{"compound": "rhombohedral Cs₂F₆PbSr", "space_group": "R3̄", "method": "r²SCAN", "cell volume (hexagonal axes) [Å³]": 656.1, "number of atoms in the cell": 30}
{"compound": "calcite-type zinc carbonate", "method": "r²SCAN", "volume of the unit cell (hexagonal axes) [Å³]": 280.2, "number of formula units Z": 6}
{"compound": "orthorhombic Cs₂NiRh₂S₄", "space_group": "Fmmm", "method": "GGA-PBEsol", "cell volume V (36 atoms) [Å³]": 884.1}
{"compound": "ZrNi2Sn", "space_group": "Fm-3m", "method": "r²SCAN", "unit cell volume (16 atoms) [Å³]": 246.0}
{"compound": "MoReN", "space_group": "Pnnm", "method": "r²SCAN", "conventional cell volume (12 atoms) [Å³]": 139.7, "volume per atom [Å³]": 11.64}
{"compound": "trigonal Mo₃S₃Se₂Te", "space_group": "P3m1", "method": "GFN1-xTB (tight binding)", "remark": "doubtful: it relaxed to a cell whose proportions differ from the given one's by over 8%", "volume of the unit cell [Å³]": 168.2, "number of atoms in the cell": 9}
{"compound": "monoclinic ordered LaAlTe₀.₅Se₁.₅", "space_group": "Pm", "method": "r²SCAN", "unit cell volume [Å³]": 208.1, "number of atoms in the cell": 8, "volume per atom [Å³]": 26.02}
{"compound": "Pt2GeSi", "space_group": "Pmn21", "method": "GGA-PBEsol", "cell volume V [Å³]": 124.5, "number of atoms in the cell": 8}
{"compound": "trigonal CdMg₃Te₆Zn₂", "space_group": "P31m", "method": "r²SCAN", "unit cell volume (12 atoms) [Å³]": 386.7, "volume per atom [Å³]": 32.22}
{"compound": "triclinic As₂BeMgP₂Pb₂", "space_group": "P1", "method": "HISS+SOC", "unit cell volume [Å³]": 192.9, "number of atoms in the cell": 8}
{"compound": "tetragonal GaHf₄Ni", "space_group": "P4/mcc", "method": "SevenNet-0 (machine-learned potential)", "cell volume (12 atoms) [Å³]": 227.4, "volume per atom [Å³]": 18.95}
{"compound": "Cu2InSi", "space_group": "P21/m", "method": "MACE-MPA-0 (machine-learned potential)", "unit cell volume [Å³]": 130.7, "number of formula units Z": 2, "volume per atom [Å³]": 16.34}
{"compound": "orthorhombic lanthanum lutetium oxide", "space_group": "Pnma", "method": "HSE", "conventional cell volume (Z = 4) [Å³]": 293.2}
{"compound": "tetragonal Al₄Ga₃Sr₂Zn", "space_group": "P4̄m2", "method": "GGA-PBEsol", "unit cell volume (10 atoms) [Å³]": 205.3, "volume per atom [Å³]": 20.53}
{"compound": "In2AlN3", "space_group": "I-4m2", "method": "optB86b-vdW", "unit cell volume [Å³]": 166.1, "number of formula units Z": 2}
{"compound": "tetragonal GaMn₂Ti", "space_group": "P4/mmm", "method": "MACE-MPA-0 (machine-learned potential)", "unit cell volume [Å³]": 53.80, "number of formula units Z": 1}